Calculated properties

Calculations on defect chalcopyrite CdAl2S4 [I-4] with DFT (r2SCAN) yield a vibrational entropy S_vib at T = 50 K of 21.0 J/(mol K), a vibrational entropy S_vib at T = 100 K of 59.5 J/(mol K), a vibrational entropy S_vib at T = 200 K of 131.6 J/(mol K), a vibrational entropy S_vib at T = 298 K of 187.6 J/(mol K), a vibrational entropy S_vib at T = 600 K of 299.6 J/(mol K) and a vibrational entropy S_vib at T = 1000 K of 386.4 J/(mol K).

With r2SCAN+U, we obtain for Ca2 Cl2 Ni1 O10 Te4 [P-1] a vibrational entropy S_vib at T = 50 K of 49 J/(mol K), a vibrational entropy S_vib at T = 100 K of 148 J/(mol K), a vibrational entropy S_vib at T = 200 K of 329 J/(mol K), a vibrational entropy S_vib at T = 298 K of 469 J/(mol K), a vibrational entropy S_vib at T = 600 K of 762 J/(mol K) and a vibrational entropy S_vib at T = 1000 K of 994 J/(mol K).

With DFT (r2SCAN), we obtain for ordered Mg0.5Hg0.5O [R-3m] a vibrational entropy S_vib at T = 50 K of 5.2 J/(mol K), a vibrational entropy S_vib at T = 100 K of 14.0 J/(mol K), a vibrational entropy S_vib at T = 200 K of 31.4 J/(mol K), a vibrational entropy S_vib at T = 298 K of 46.0 J/(mol K), a vibrational entropy S_vib at T = 600 K of 76.6 J/(mol K) and a vibrational entropy S_vib at T = 1000 K of 101.0 J/(mol K).

Calculations on B2 ScCu [Pm-3m] with DFT (r2SCAN) yield a vibrational entropy S_vib at T = 50 K of 8.8 J/(mol K), a vibrational entropy S_vib at T = 100 K of 27.0 J/(mol K), a vibrational entropy S_vib at T = 200 K of 55.0 J/(mol K), a vibrational entropy S_vib at T = 298 K of 73.6 J/(mol K), a vibrational entropy S_vib at T = 600 K of 107.6 J/(mol K) and a vibrational entropy S_vib at T = 1000 K of 132.8 J/(mol K).

With DFT (r2SCAN), we obtain for CaZrGeO5 [P-1] a vibrational entropy S_vib at T = 50 K of 9.6 J/(mol K), a vibrational entropy S_vib at T = 100 K of 38.4 J/(mol K), a vibrational entropy S_vib at T = 200 K of 102.4 J/(mol K), a vibrational entropy S_vib at T = 298 K of 156.8 J/(mol K), a vibrational entropy S_vib at T = 600 K of 276.0 J/(mol K) and a vibrational entropy S_vib at T = 1000 K of 372.8 J/(mol K).

With DFT (r2SCAN), we obtain for KHoMo2O8 [Pbcn] a vibrational entropy S_vib at T = 50 K of 28 J/(mol K), a vibrational entropy S_vib at T = 100 K of 86 J/(mol K), a vibrational entropy S_vib at T = 200 K of 192 J/(mol K), a vibrational entropy S_vib at T = 298 K of 275 J/(mol K), a vibrational entropy S_vib at T = 600 K of 451 J/(mol K) and a vibrational entropy S_vib at T = 1000 K of 595 J/(mol K).

Calculations on ZnMnIrO6 [P-31c] with r2SCAN+U yield a vibrational entropy S_vib at T = 50 K of 8.1 J/(mol K), a vibrational entropy S_vib at T = 100 K of 35.1 J/(mol K), a vibrational entropy S_vib at T = 200 K of 97.2 J/(mol K), a vibrational entropy S_vib at T = 298 K of 154.8 J/(mol K), a vibrational entropy S_vib at T = 600 K of 286.2 J/(mol K) and a vibrational entropy S_vib at T = 1000 K of 394.2 J/(mol K).

Calculations on BaLaZrN3 [P21/m] with DFT (r2SCAN) yield a vibrational entropy S_vib at T = 50 K of 15.6 J/(mol K), a vibrational entropy S_vib at T = 100 K of 49.8 J/(mol K), a vibrational entropy S_vib at T = 200 K of 112.8 J/(mol K), a vibrational entropy S_vib at T = 298 K of 160.2 J/(mol K), a vibrational entropy S_vib at T = 600 K of 255.6 J/(mol K) and a vibrational entropy S_vib at T = 1000 K of 330.0 J/(mol K).

Calculations on Al2 As2 Cs2 O9 [P-1] with DFT (r2SCAN) yield a vibrational entropy S_vib at T = 50 K of 58 J/(mol K), a vibrational entropy S_vib at T = 100 K of 135 J/(mol K), a vibrational entropy S_vib at T = 200 K of 261 J/(mol K), a vibrational entropy S_vib at T = 298 K of 360 J/(mol K), a vibrational entropy S_vib at T = 600 K of 574 J/(mol K) and a vibrational entropy S_vib at T = 1000 K of 753 J/(mol K).

Calculations on WN [Pm-3m] with DFT (r2SCAN) yield a vibrational entropy S_vib at T = 50 K of 3.0 J/(mol K), a vibrational entropy S_vib at T = 100 K of 12.2 J/(mol K), a vibrational entropy S_vib at T = 200 K of 29.0 J/(mol K), a vibrational entropy S_vib at T = 298 K of 42.4 J/(mol K), a vibrational entropy S_vib at T = 600 K of 72.0 J/(mol K) and a vibrational entropy S_vib at T = 1000 K of 96.0 J/(mol K).

With DFT (r2SCAN), we obtain for calcium iridium nitride (Ca7IrN6) [Ibam] a vibrational entropy S_vib at T = 50 K of 17 J/(mol K), a vibrational entropy S_vib at T = 100 K of 74 J/(mol K), a vibrational entropy S_vib at T = 200 K of 207 J/(mol K), a vibrational entropy S_vib at T = 298 K of 315 J/(mol K), a vibrational entropy S_vib at T = 600 K of 536 J/(mol K) and a vibrational entropy S_vib at T = 1000 K of 708 J/(mol K).

Calculations on NiC2N4H2 [Pnnm] with DFT (r2SCAN) yield a vibrational entropy S_vib at T = 50 K of 6.3 J/(mol K), a vibrational entropy S_vib at T = 100 K of 27.0 J/(mol K), a vibrational entropy S_vib at T = 200 K of 78.3 J/(mol K), a vibrational entropy S_vib at T = 298 K of 122.4 J/(mol K), a vibrational entropy S_vib at T = 600 K of 225.9 J/(mol K) and a vibrational entropy S_vib at T = 1000 K of 316.8 J/(mol K).

Calculations on iron tin fluoride (FeSn2F6) [P-1] with r2SCAN+U+rVV10 yield a vibrational entropy S_vib at T = 50 K of 36.9 J/(mol K), a vibrational entropy S_vib at T = 100 K of 98.1 J/(mol K), a vibrational entropy S_vib at T = 200 K of 204.3 J/(mol K), a vibrational entropy S_vib at T = 298 K of 281.7 J/(mol K), a vibrational entropy S_vib at T = 600 K of 431.1 J/(mol K) and a vibrational entropy S_vib at T = 1000 K of 543.6 J/(mol K).

Calculations on S1 Sb3 Sc5 [P63/mcm] with DFT (r2SCAN) yield a vibrational entropy S_vib at T = 50 K of 25.2 J/(mol K), a vibrational entropy S_vib at T = 100 K of 93.6 J/(mol K), a vibrational entropy S_vib at T = 200 K of 211.5 J/(mol K), a vibrational entropy S_vib at T = 298 K of 293.4 J/(mol K), a vibrational entropy S_vib at T = 600 K of 444.6 J/(mol K) and a vibrational entropy S_vib at T = 1000 K of 558.0 J/(mol K).

With DFT (r2SCAN), we obtain for Ba2 O6 Sb1 Zn1 [R-3m] a vibrational entropy S_vib at T = 50 K of 27 J/(mol K), a vibrational entropy S_vib at T = 100 K of 83 J/(mol K), a vibrational entropy S_vib at T = 200 K of 183 J/(mol K), a vibrational entropy S_vib at T = 298 K of 260 J/(mol K), a vibrational entropy S_vib at T = 600 K of 417 J/(mol K) and a vibrational entropy S_vib at T = 1000 K of 541 J/(mol K).

With r2SCAN+U+rVV10, we obtain for cobalt manganese oxide (CoMn5O12) [C2/m] a vibrational entropy S_vib at T = 50 K of 11 J/(mol K), a vibrational entropy S_vib at T = 100 K of 40 J/(mol K), a vibrational entropy S_vib at T = 200 K of 133 J/(mol K), a vibrational entropy S_vib at T = 298 K of 236 J/(mol K), a vibrational entropy S_vib at T = 600 K of 490 J/(mol K) and a vibrational entropy S_vib at T = 1000 K of 704 J/(mol K).

Calculations on scandium iron germanide (ScFe6Ge4) [R-3m] with DFT (r2SCAN) yield a vibrational entropy S_vib at T = 50 K of 20 J/(mol K), a vibrational entropy S_vib at T = 100 K of 90 J/(mol K), a vibrational entropy S_vib at T = 200 K of 228 J/(mol K), a vibrational entropy S_vib at T = 298 K of 326 J/(mol K), a vibrational entropy S_vib at T = 600 K of 509 J/(mol K) and a vibrational entropy S_vib at T = 1000 K of 648 J/(mol K).

With DFT (r2SCAN), we obtain for cesium chromium sulfide (CsCr5S8) [C2/m] a vibrational entropy S_vib at T = 50 K of 27 J/(mol K), a vibrational entropy S_vib at T = 100 K of 95 J/(mol K), a vibrational entropy S_vib at T = 200 K of 245 J/(mol K), a vibrational entropy S_vib at T = 298 K of 361 J/(mol K), a vibrational entropy S_vib at T = 600 K of 589 J/(mol K) and a vibrational entropy S_vib at T = 1000 K of 764 J/(mol K).

Calculations on nickel manganese selenide (NiMnSe2) [P-3m1] with DFT (r2SCAN) yield a vibrational entropy S_vib at T = 50 K of 13.6 J/(mol K), a vibrational entropy S_vib at T = 100 K of 49.2 J/(mol K), a vibrational entropy S_vib at T = 200 K of 106.0 J/(mol K), a vibrational entropy S_vib at T = 298 K of 143.6 J/(mol K), a vibrational entropy S_vib at T = 600 K of 211.6 J/(mol K) and a vibrational entropy S_vib at T = 1000 K of 262.4 J/(mol K).

With DFT (r2SCAN), we obtain for lithium palladium gallium fluoride (LiPdGaF6) [P-31c] a vibrational entropy S_vib at T = 50 K of 11.7 J/(mol K), a vibrational entropy S_vib at T = 100 K of 47.7 J/(mol K), a vibrational entropy S_vib at T = 200 K of 128.7 J/(mol K), a vibrational entropy S_vib at T = 298 K of 197.1 J/(mol K), a vibrational entropy S_vib at T = 600 K of 339.3 J/(mol K) and a vibrational entropy S_vib at T = 1000 K of 450.0 J/(mol K).

Calculations on CuMgRhF6 [P42nm] with DFT (r2SCAN) yield a vibrational entropy S_vib at T = 50 K of 15.3 J/(mol K), a vibrational entropy S_vib at T = 100 K of 56.7 J/(mol K), a vibrational entropy S_vib at T = 200 K of 144.9 J/(mol K), a vibrational entropy S_vib at T = 298 K of 216.0 J/(mol K), a vibrational entropy S_vib at T = 600 K of 359.1 J/(mol K) and a vibrational entropy S_vib at T = 1000 K of 471.6 J/(mol K).

With DFT (r2SCAN), we obtain for NaC2O3N2H3 [P21/m] a vibrational entropy S_vib at T = 50 K of 14 J/(mol K), a vibrational entropy S_vib at T = 100 K of 47 J/(mol K), a vibrational entropy S_vib at T = 200 K of 107 J/(mol K), a vibrational entropy S_vib at T = 298 K of 154 J/(mol K), a vibrational entropy S_vib at T = 600 K of 268 J/(mol K) and a vibrational entropy S_vib at T = 1000 K of 377 J/(mol K).

With DFT (r2SCAN), we obtain for La2 O5 Si1 [C2/c] a vibrational entropy S_vib at T = 50 K of 16.8 J/(mol K), a vibrational entropy S_vib at T = 100 K of 52.8 J/(mol K), a vibrational entropy S_vib at T = 200 K of 120.8 J/(mol K), a vibrational entropy S_vib at T = 298 K of 176.0 J/(mol K), a vibrational entropy S_vib at T = 600 K of 293.6 J/(mol K) and a vibrational entropy S_vib at T = 1000 K of 389.6 J/(mol K).

Calculations on Ba1 I1 In1 O6 [P312] with DFT (r2SCAN) yield a vibrational entropy S_vib at T = 50 K of 22.5 J/(mol K), a vibrational entropy S_vib at T = 100 K of 62.1 J/(mol K), a vibrational entropy S_vib at T = 200 K of 135.0 J/(mol K), a vibrational entropy S_vib at T = 298 K of 196.2 J/(mol K), a vibrational entropy S_vib at T = 600 K of 330.3 J/(mol K) and a vibrational entropy S_vib at T = 1000 K of 439.2 J/(mol K).

With r2SCAN+U, we obtain for Co2 O8 P2 Sr1 [P-1] a vibrational entropy S_vib at T = 50 K of 21 J/(mol K), a vibrational entropy S_vib at T = 100 K of 72 J/(mol K), a vibrational entropy S_vib at T = 200 K of 169 J/(mol K), a vibrational entropy S_vib at T = 298 K of 248 J/(mol K), a vibrational entropy S_vib at T = 600 K of 426 J/(mol K) and a vibrational entropy S_vib at T = 1000 K of 578 J/(mol K).

With DFT (r2SCAN), we obtain for niobium iridium indium antimonide (Nb2Ir2InSb) [I-42d] a vibrational entropy S_vib at T = 50 K of 16.8 J/(mol K), a vibrational entropy S_vib at T = 100 K of 63.0 J/(mol K), a vibrational entropy S_vib at T = 200 K of 144.0 J/(mol K), a vibrational entropy S_vib at T = 298 K of 198.6 J/(mol K), a vibrational entropy S_vib at T = 600 K of 300.0 J/(mol K) and a vibrational entropy S_vib at T = 1000 K of 375.6 J/(mol K).

With DFT (r2SCAN), we obtain for B4 S7 Sn1 [Pmn21] a vibrational entropy S_vib at T = 50 K of 16 J/(mol K), a vibrational entropy S_vib at T = 100 K of 54 J/(mol K), a vibrational entropy S_vib at T = 200 K of 143 J/(mol K), a vibrational entropy S_vib at T = 298 K of 221 J/(mol K), a vibrational entropy S_vib at T = 600 K of 397 J/(mol K) and a vibrational entropy S_vib at T = 1000 K of 541 J/(mol K).

With DFT (r2SCAN), we obtain for cubic SrGeO3 a vibrational entropy S_vib at T = 50 K of 4.0 J/(mol K), a vibrational entropy S_vib at T = 100 K of 21.5 J/(mol K), a vibrational entropy S_vib at T = 200 K of 64.0 J/(mol K), a vibrational entropy S_vib at T = 298 K of 100.0 J/(mol K), a vibrational entropy S_vib at T = 600 K of 176.5 J/(mol K) and a vibrational entropy S_vib at T = 1000 K of 237.5 J/(mol K).

Calculations on Ca3 Mo2 O12 Si3 [Ia-3d] with r2SCAN+U yield a vibrational entropy S_vib at T = 50 K of 10 J/(mol K), a vibrational entropy S_vib at T = 100 K of 58 J/(mol K), a vibrational entropy S_vib at T = 200 K of 188 J/(mol K), a vibrational entropy S_vib at T = 298 K of 310 J/(mol K), a vibrational entropy S_vib at T = 600 K of 592 J/(mol K) and a vibrational entropy S_vib at T = 1000 K of 828 J/(mol K).

Experiment gives SrBi2Ta2O9 (Cmc21) a standard entropy of 339.2 J/(mol K) (298.15 K, low-temperature heat capacity). Calculations on Aurivillius-phase SrBi2Ta2O9 [Cmc21] with DFT (r2SCAN) yield a vibrational entropy S_vib at T = 50 K of 35 J/(mol K), a vibrational entropy S_vib at T = 100 K of 105 J/(mol K), a vibrational entropy S_vib at T = 200 K of 235 J/(mol K), a vibrational entropy S_vib at T = 298 K of 337 J/(mol K), a vibrational entropy S_vib at T = 600 K of 553 J/(mol K) and a vibrational entropy S_vib at T = 1000 K of 724 J/(mol K).

Calculations on B20 OsSi with DFT (r2SCAN) yield a vibrational entropy S_vib at T = 50 K of 3.6 J/(mol K), a vibrational entropy S_vib at T = 100 K of 13.6 J/(mol K), a vibrational entropy S_vib at T = 200 K of 34.0 J/(mol K), a vibrational entropy S_vib at T = 298 K of 50.0 J/(mol K), a vibrational entropy S_vib at T = 600 K of 82.2 J/(mol K) and a vibrational entropy S_vib at T = 1000 K of 107.0 J/(mol K).

With r2SCAN+rVV10, we obtain for C3H4LiN7O [P-1] a vibrational entropy S_vib at T = 50 K of 16 J/(mol K), a vibrational entropy S_vib at T = 100 K of 51 J/(mol K), a vibrational entropy S_vib at T = 200 K of 117 J/(mol K), a vibrational entropy S_vib at T = 298 K of 174 J/(mol K), a vibrational entropy S_vib at T = 600 K of 326 J/(mol K) and a vibrational entropy S_vib at T = 1000 K of 480 J/(mol K).